Calculated properties

1. Mg₂VO₃ (magnesium vanadium oxide) (space group No. 70), temperature: 300, grain: 20, mass of: V, mass: 24.3: Boltzmann equation in r2SCAN+U, with V's mass set to 24.3 (remark: without scattering by spins) directionally averaged κ_L at 300 K from the r2SCAN+U phonon BTE with one element's mass altered 30.59 W/mK, lattice thermal conductivity along the most conductive direction at 300 K from the Boltzmann transport equation (r2SCAN+U, atomic mass of one element changed) 34.25 W/mK, r2SCAN+U BTE phonon thermal conductivity κ_ph in the direction of poorest heat conduction at 300 K, with one element's atomic mass changed 25.44 W/mK, ratio of highest to lowest directional lattice thermal conductivity at 300 K from the Boltzmann transport equation with r2SCAN+U and a modified atomic mass for one element 1.35, directionally averaged lattice thermal conductivity of the isotopically pure crystal at 300 K from the Boltzmann transport equation using r²SCAN+U, with an altered atomic mass for one element 32.29 W/mK, lattice thermal conductivity along the a axis at 300 K from the Boltzmann transport equation using r²SCAN+U, with the mass of one element altered 34.25 W/mK